Computed values

- Al₃LaSrO₇ (No. 35), temp. 300 K: r²SCAN frequency below which heat is carried (50%) 54 cm-1, frequency below which heat is carried (90%) 348 cm-1
- C₆H₄ClNO₃ (No. 14): r2SCAN+rVV10 mean Bader basin volume (C) 8.4 Å³, mean Bader basin volume (H) 3.6 Å³, mean Bader basin volume (O) 16.8 Å³, mean Bader basin volume (N) 13.3 Å³, mean Bader basin volume (Cl) 27.6 Å³
- Tl2MnBr5 (P4/mmm): r2SCAN+U+rVV10 volume 32 Å³/atom
- Nb5ZnSn3 (P63/mcm): r²SCAN mean Bader charge (Nb) 0.69 e, mean Bader charge (Zn) -0.70 e, mean Bader charge (Sn) -0.92 e